DFT results

Calculations on Li$_{2}$CaRu$_{3}$P$_{3}$ [P4/nmm] with DFT-PBEsol yield a mass per unit volume of 5.13 g cm⁻³ and an electronic density of states at the Fermi level N(E$_{F}$) of 0.19 per eV per atom.
When SiBr4 (phase not stated) is measured, the density is 3.292 g/cm³ (194 K, solid). Calculations on beta-silicon(IV) bromide with r²SCAN+D4 yield a mass per unit volume of 3.39 g cm⁻³ and a formation energy with respect to competing phases of -123 meV/atom.
Calculations on Ca$_{2}$LaLuO$_{5}$ [R3m] with DFT-r2SCAN yield a mass per unit volume of 6.03 g cm⁻³ and a crystal binding energy relative to isolated atoms of 6.37 eV per atom.
Calculations on sodium tetrachlorobismuthate [P$\bar{1}$] with r²SCAN+rVV10 yield a mass per unit volume of 4.05 g cm⁻³, a formation energy with respect to competing phases of -8 meV/atom and a crystal binding energy relative to isolated atoms of 3.03 eV per atom.